{"formula": "MgMn3CrO8", "sg": "Cm", "xc": "HSE06", "ε∞": 4.83, "refractive index (RI)": 2.20, "birefringence magnitude": 0.268, "sub-bandgap reflectance": 0.140, "electronic contribution to the polarizability [Å³ per formula unit]": 19.0}